DFT results

Compound	Symmetry	Functional	Remark	Total spin moment [μB per formula unit]
strontium copper oxide (SrCu2O2)	I41/amd	DFT (r2SCAN)	-	0.00
thallium pyrophosphate (Tl4P2O7)	P-3m1	DFT (r2SCAN)	-	0.00
titanium vanadium oxide (TiVO3)	Pnma	DFT-PBE	-	0.00
lanthanum aluminum germanide (La2AlGe2)	Immm	DFT (r2SCAN)	-	0.63
Li2Mn3TaO8	C2/m	hybrid DFT (HSE06)	another spin order may be lower	4.00
Li-Y-Sn compound LiYSn	P63mc	r²SCAN+rVV10	-	0.00
Zr-Ti-Fe compound ZrTiFe7	Cm	DFT (r2SCAN)	doubtful; another spin order may be lower	14.14
sodium palladium iron fluoride (NaPdFeF6)	P42nm	PBE+U	another spin order may be lower	3.00
cadmium zinc sulfide (CdZn3S4)	P-43m	r²SCAN+rVV10	-	0.00
ScNiNO	Pmmm	DFT-PBEsol	-	0.00
Mn2SbBr	R-3m	r²SCAN+rVV10	-	0.00
SmCd	Pm-3m	DFT-PBEsol	-	6.24